Calculated properties

CaMgGe [Pnma, No. 62], phosphorus-for-germanium substitution (PGe), 1 in every 8 substituted / hybrid DFT (HSE06) (remark: doubtful: it includes the strain energy of another functional's geometry) / substitutional energy: -0.5 eV